DFT results

NaLiP$_{2}$O$_{6}$ (C2, #5)
functional: HSE
unit-cell volume: 277.4 Å³
number of formula units Z: 2
volume per atom: 13.87 Å³

MoS$_{3}$ (Imma, #74)
functional: HSE
unit cell volume (16 atoms): 303.8 Å³

corundum-type Mg$_{4}$Nb$_{2}$O$_{9}$
functional: GGA-PBEsol
unit cell volume (30 atoms): 321.6 Å³

TiWS2Te2 (P-6m2)
functional: optB88-vdW
unit-cell volume (6 atoms): 134.3 Å³

NiWSi4 (F222)
functional: GGA-PBEsol
unit-cell volume: 313.7 Å³
number of atoms in the cell: 24

Ca2WO5 (C2)
functional: r²SCAN
volume of the conventional unit cell: 242.4 Å³
number of formula units Z: 2

PdAu (R$\bar{3}$m, #166)
functional: PET-MAD-S 1.6 (machine-learned potential)
unit cell volume (hexagonal axes, Z = 3): 97.79 Å³
volume per atom: 16.30 Å³

ZnCo3C (Pm-3m)
functional: LDA
volume of the unit cell (5 atoms): 48.48 Å³